Calculated properties

K2BeF4 (space group Pnma) by r2SCAN+rVV10 => unit cell volume (Z = 4) 390.6 Å³
YAg (space group Pm-3m) by RPBE => unit cell volume 50.14 Å³, number of formula units Z 1
TiNbRu3Ga (space group Amm2, orthorhombic) by HSEsol => volume of the conventional unit cell (12 atoms) 169.4 Å³
InGaS2 (space group P-6m2, hexagonal) by PET-OMat-S+D3(BJ) (machine-learned potential) => unit cell volume 189.3 Å³, number of formula units Z 2
MoZn6 (space group Fm-3m, cubic) by AM05 => volume of the conventional unit cell (Z = 4) 437.0 Å³
LiBC2 (space group Amm2) by r2SCAN+rVV10 => unit cell volume 130.9 Å³, number of formula units Z 4
Ca2CoNi3 (space group R-3m, rhombohedral) by DFT-r2SCAN => unit cell volume (hexagonal axes) 276.1 Å³, number of atoms in the cell 18
lead monoselenide (space group Cmcm, orthorhombic) by GFN1-xTB (tight binding) (remark: doubtful: it relaxed to a cell whose proportions differ from the given one's by over 8%) => cell volume (Z = 4) 207.9 Å³
V2Fe3Ni9P7 (space group P-6, hexagonal) by DFT-r2SCAN => cell volume 237.7 Å³, number of atoms in the cell 21
CaPt2Ge2 (space group P4/nmm) by r2SCAN+rVV10 => unit cell volume (10 atoms) 185.1 Å³
γ-elemental boron by DFT-r2SCAN => unit cell volume (28 atoms) 195.4 Å³, volume per atom 6.980 Å³
MnV4W (space group F-43m) by DFT-PBEsol => unit cell volume (24 atoms) 320.6 Å³, volume per atom 13.36 Å³
Li2SO4 (space group Cmcm) by MACE-MPA-0 (machine-learned potential) => cell volume 288.4 Å³, number of formula units Z 4
Bi2FeAlO6 (space group P4/mmm) by MACE-MPA-0 (machine-learned potential) => conventional cell volume (10 atoms) 115.8 Å³
dhcp neodymium (space group P63/mmc, hexagonal) by DFT-r2SCAN => unit-cell volume 142.4 Å³, number of atoms in the cell 4, volume per atom 35.60 Å³
FeCoPtNi (space group Pmmm) by optB88-vdW => unit cell volume 49.75 Å³, number of formula units Z 1, volume per atom 12.44 Å³
TlIrCl6 (space group R-3m, rhombohedral) by r2SCAN+rVV10 => cell volume V (hexagonal axes, Z = 3) 718.8 Å³
TaSi (space group Cmcm) by r2SCAN+rVV10+SOC => unit cell volume 120.1 Å³, number of formula units Z 4
La6BiAs3Te2 (space group C2/m, monoclinic) by r2SCAN+rVV10 => cell volume V (24 atoms) 764.9 Å³
RbTaCl6 (space group C2/c, monoclinic) by r2SCAN+rVV10 => cell volume 854.1 Å³, number of formula units Z 4
KGdSe2 (space group R-3m, rhombohedral) by r2SCAN+rVV10 => cell volume V (hexagonal axes, Z = 3) 349.3 Å³
rocksalt calcium monosulfide (space group Fm-3m, cubic) by DFT-r2SCAN => unit-cell volume 184.6 Å³, number of formula units Z 4, volume per atom 23.07 Å³
Ba4Sb2O (space group P21/m, monoclinic) by r2SCAN+rVV10 => unit cell volume 526.8 Å³, number of atoms in the cell 14
Cu2GaAlSe4 (space group I-4, tetragonal) by HSE06+D3 => cell volume (16 atoms) 337.4 Å³
Mn3Fe2SiO8 (space group Imm2, orthorhombic) by r2SCAN+U => unit cell volume 304.4 Å³, number of atoms in the cell 28
FeMnNi3 (space group Cmcm, orthorhombic) by DFT-r2SCAN => unit cell volume 231.1 Å³, number of formula units Z 4
Y4Te3Se2S2 (space group C2) by TM => volume of the unit cell 620.9 Å³, number of atoms in the cell 22
HfCuSbO (space group P4/nmm, tetragonal) by DFT-HSE06 => conventional cell volume (8 atoms) 128.5 Å³, volume per atom 16.06 Å³
NbIr3Al2 (space group P4/mmm) by SG4 => volume of the conventional unit cell 84.48 Å³, number of atoms in the cell 6
VClF2 (space group I41/amd, tetragonal) by DFT-r2SCAN => conventional cell volume (Z = 8) 625.0 Å³
Eu2AgGe3 (space group Fddd, orthorhombic) by PBE+U => unit cell volume 2415 Å³, number of atoms in the cell 96
Ta4RhCu (space group Cmmm, orthorhombic) by WC => unit cell volume 195.0 Å³, number of formula units Z 2, volume per atom 16.25 Å³